{"formula": "GdAg2In", "sg": "P4/mmm, No. 123", "case": "ordering with P4/mmm symmetry, 67% of pairs unlike", "xc": "r²SCAN", "remark": "doubtful: it includes the strain energy of another functional's geometry", "ΔE vs. Fm-3m order [meV per atom]": 161.0}